Calculated properties

Compound  Space group  Functional  Result
BaMg3Cu  Pm-3m  DFT-r2SCAN  avg. Bader vol. (Ba) 33.2 Å^3; avg. Bader vol. (Mg) 14.5 Å^3; avg. Bader vol. (Cu) 58.2 Å^3
Ti2Mn3Si  P63/mmc  DFT-r2SCAN  ρ 5.92 g/cm3; crystal binding energy relative to isolated atoms 4.33 eV atom⁻¹; total DOS at the Fermi energy 0.60 per eV per atom